Computed values

At the HSE06 hybrid DFT level, monoclinic Ag₂CoTi₂S₆ (C2/m, no. 12) shows a calculated least direct gap of 1.51 eV.
At the r2SCAN meta-GGA level, cubic Ir₆Al₂B (Fm3̄m, no. 225) shows a states at the Fermi level per eV per atom of its element (Ir 5d) of 0.51, a states at the Fermi level per eV per atom of its element (Al 3p) of 0.11 and a states at the Fermi level per eV per atom of its element (B 2p) of 0.099.